Calculated properties

| Compound | Space group | Case | Functional | Remark | Result |
|---|---|---|---|---|---|
| rhombohedral CoAuS₂ | R3̄m | calculated at 600 K | r²SCAN | - | cubic forces at classical thermal displacements percent of harmonic 19; four phonon percent of heat carrying phonons scattering 24; tunnelling percent of conductivity 1 |
| Cmce BaSiN2(010) on Fd-3m La2Zr2O7(110) | - | - | r2SCAN+rVV10 | - | work of separation 0.74 J/m²; shortest distance across 2.51 Å; interface dipole -1.62 eV |
| monoclinic Na₂MgSn₂Se₆ | C2/m | - | r2SCAN+rVV10 | - | distance to the next valence band 0.06 eV |
| tetragonal RhPdAl | I4mm | - | r²SCAN | - | width of hyperbolic range 0.00 eV; mean interband ε2 from 800 to 2500 nm 28 |
| orthorhombic TaNb₅ | Cmmm | - | r²SCAN | - | permittivity at 633 nm (ε1) -1.6; permittivity at 633 nm (ε2) 15 |
| tetragonal Cs₂Cd₂AsP | P4mm | - | HSE06 | - | computed least direct gap 1.00 eV; computed band gap with spin-orbit coupling 0.87 eV |
| TaMn2Al5 | I4/mmm | - | r2SCAN + SOC | - | spin magnetisation 0.51 T |
| a-Pb₀.₄₈Te₀.₅₂O₁.₅₂ | - | - | r2SCAN+rVV10 | a learned potential made the glass | electronic dielectric constant 4.51; static dielectric constant 21.2 |
| cubic dicobalt phosphide | Fm3̄m | - | PBEsol+DMFT | - | largest lasting moment of a d shell in the paramagnet 0.075 μB; largest instantaneous moment of a d shell 1.349 μB; mass enhancement of the quasiparticles 1.363 |
| Mg2CdS3 | Fdd2 | S on Cd's site | r2SCAN with HSE06 band edges | - | zero phonon line (hole capture at charge -1) 2.31 eV; relaxation energy (hole capture at charge -1) 1.05 eV; mean phonon energy (hole capture at charge -1) 20 meV; lower bound on the Huang Rhys factor (hole capture at charge -1) 52.7; classical barrier to nonradiative capture (hole capture at charge -1) 0.38 eV; emission peak if radiative (hole capture at charge -1) 1.26 eV |
| AgBO2 | Cc | Cd on Ag's site, in equilibrium with the phases into which the crystal would decompose | r2SCAN with HSE06 band edges | - | formation energy with Fermi level at valence band top (charge 0) 2.62 eV; formation energy with Fermi level at valence band top (charge -1) 3.52 eV |
| BaLa3Te4 | Cmmm | - | r2SCAN+rVV10 | - | interband ε2 (3 eV) 2.0; interband ε2 (5 eV) 9.0 |